Computed values

* LaSmThAl6 in P6mm: DFT-PBEsol density 5.63 g/cm3, N(E_F) 0.38 per eV per atom
* NaAlF4 in Cmcm: DFT-r2SCAN density 2.98 g/cm3, cohesive energy E_c 4.97 eV per atom
* KSbS2 in C2/c: DFT-r2SCAN density 3.13 g/cm3, energy relative to competing phases -30 meV per atom, cohesive energy E_c 3.20 eV per atom; vs experiment: density = 3.19 g/cm³ (direct density measurement)
* NaBa3Bi4O12 in Im-3m: DFT-r2SCAN density 7.55 g/cm3, energy relative to competing phases 28 meV per atom, cohesive energy E_c 4.31 eV per atom, N(E_F) 0.10 per eV per atom
* V4B8H in Fmm2, nonmagnetic calculation: DFT-r2SCAN density 5.07 g/cm3, cohesive energy E_c 5.97 eV per atom, N(E_F) 0.386 per eV per atom
* Mg2Sn(CN2)N2 in P-3m1: DFT-r2SCAN density 4.48 g/cm3, energy relative to competing phases 38 meV per atom, cohesive energy E_c 4.77 eV per atom
* roquesite (copper indium disulfide): DFT-r2SCAN density 4.75 g/cm3, energy relative to competing phases -42 meV per atom, cohesive energy E_c 3.69 eV per atom; vs experiment: density = 4.75 g/cm³ (chalcopyrite)
* TcMnAl2 in Fm-3m: DFT-r2SCAN density 6.21 g/cm3, energy relative to competing phases -14 meV per atom, cohesive energy E_c 4.58 eV per atom, N(E_F) 0.28 per eV per atom
* Pb3ScF9 in R-3: r²SCAN+rVV10 density 7.01 g/cm3, energy relative to competing phases 37 meV per atom, cohesive energy E_c 4.75 eV per atom
* Na5Co2F12 in R3: r²SCAN+U density 3.06 g/cm3, energy relative to competing phases 18 meV per atom
* Y2Fe3S6 in C2/m: DFT-r2SCAN density 4.03 g/cm3, energy relative to competing phases 142 meV per atom, cohesive energy E_c 4.89 eV per atom
* chalcopyrite copper aluminium ditelluride: DFT-PBEsol density 5.333 g/cm3, mean nearest-neighbour distance 2.575 Å, a 6.002 Å, c lattice constant 11.95 Å, avg. NN distance at the Cu site (4 neighbors) 2.553 Å; vs experiment: density = 5.5 g/cm³ (chalcopyrite), a = 5.976, c = 11.8 Å (chalcopyrite, 298 K)